DFT results

r²SCAN run on CuPdScO₄ (Imma, no. 74) finished: shortest Cu–O bond length = 2.00 Å, shortest Pd–O bond length = 2.06 Å, shortest Sc–O bond length = 2.09 Å
r²SCAN+rVV10 run on Ba₄PtCu (P2/m, no. 10) finished: shortest Ba–Pt bond length = 3.09 Å, shortest Ba–Cu bond length = 3.19 Å
r²SCAN run on Ba2Pt3SbO12 (R-3m) finished: shortest Pt–O bond length = 1.94 Å, shortest Sb–O bond length = 1.98 Å, shortest Ba–O bond length = 2.92 Å
r²SCAN run on CeCr₂B₆ (Immm, no. 71) finished: shortest B–B distance = 1.75 Å, shortest Cr–B bond length = 2.11 Å, shortest Ce–B bond length = 2.79 Å
r²SCAN+rVV10 run on Sr₂AgAu₃Sb₄ (P4̄m2, no. 115) finished: shortest Au–Sb bond length = 2.64 Å, shortest Ag–Sb bond length = 2.81 Å, shortest Sr–Sb bond length = 3.53 Å
r²SCAN run on Sr₂MnN₂ (C2/m, no. 12) finished: shortest Mn–N bond length = 1.81 Å, shortest Sr–N bond length = 2.48 Å
r²SCAN+rVV10 run on IrSeI (C2/m) finished: shortest Ir–Se bond length = 2.45 Å, shortest Ir–I bond length = 2.73 Å
r²SCAN run on TaNi₄Cu (F4̄3m, no. 216) finished: shortest Ni–Ni distance = 2.31 Å, shortest Ni–Cu bond length = 2.72 Å, shortest Ta–Ni bond length = 2.72 Å
r²SCAN run on Co₂NiZnC (P4/mmm, no. 123) finished: shortest Co–C bond length = 1.87 Å, shortest Ni–C bond length = 1.87 Å, shortest Co–Zn bond length = 2.65 Å
r²SCAN run on Mg₂RuB₆ (Pbam, no. 55) finished: shortest B–B distance = 1.71 Å, shortest Ru–B bond length = 2.27 Å, shortest Mg–B bond length = 2.45 Å
r²SCAN+rVV10 run on Rb₃Hg₂Br₇ (Cmmm, no. 65) finished: shortest Hg–Br bond length = 2.68 Å, shortest Rb–Br bond length = 3.54 Å
r²SCAN+rVV10 run on Ba₃Au₄As₄ (C2/m, no. 12) finished: shortest Au–As bond length = 2.57 Å, shortest As–As distance = 2.58 Å, shortest Ba–Au bond length = 3.24 Å
r²SCAN run on ScNbNi₆ (Pmm2, no. 25) finished: shortest Ni–Ni distance = 2.45 Å, shortest Sc–Ni bond length = 2.58 Å, shortest Nb–Ni bond length = 2.59 Å
r²SCAN run on CeNiSn3 (Cmmm) finished: shortest Ni–Sn bond length = 2.47 Å, shortest Ce–Sn bond length = 3.36 Å
r²SCAN run on Li3Y2PaS6 (C2/m) finished: shortest Li–S bond length = 2.70 Å, shortest Pa–S bond length = 2.75 Å, shortest Y–S bond length = 2.75 Å
r²SCAN run on SrPd₃Ga₂ (P6/mmm, no. 191) finished: shortest Pd–Ga bond length = 2.57 Å, shortest Sr–Ga bond length = 3.29 Å